According to r2SCAN, a neutral silver vacancy (V<sub>Ag</sub>) in tetragonal SnAg<sub>3</sub>Te<sub>4</sub> in I-42m has a change of the net moment by a vacancy of 0.00 μB.
According to r²SCAN+rVV10, a neutral Te vacancy in AgHg2InTe4 in I-42m has a change of the net moment by a vacancy of 0.00 μB.
At the r2SCAN level, a neutral silicon vacancy (V<sub>Si</sub>) in monoclinic Gd<sub>8</sub>Si<sub>4</sub>O<sub>19</sub> in P2<sub>1</sub> shows a change of the net moment by a vacancy of 0.00 μB.
According to r²SCAN+rVV10, a neutral Te vacancy in Mg2ZnTe3 in Cc has a change of the net moment by a vacancy of 0.00 μB.
At the r2SCAN level, a neutral O vacancy in Ag2CrO4 in Pnma shows a change of the net moment by a vacancy of 0.00 μB.
According to r2SCAN, a neutral nitrogen vacancy (V<sub>N</sub>) in tetragonal ordered In<sub>0.5</sub>Ga<sub>0.5</sub>N in I-42d has a change of the net moment by a vacancy of 0.00 μB.
According to r2SCAN, a neutral copper vacancy (V<sub>Cu</sub>) in monoclinic Cu<sub>2</sub>GeTe<sub>2</sub>S in Cc has a change of the net moment by a vacancy of 0.00 μB.
At the r2SCAN level, a neutral platinum vacancy (V<sub>Pt</sub>) in rhombohedral Pt<sub>4</sub>NaS<sub>8</sub> in R-3m shows a change of the net moment by a vacancy of 0.00 μB.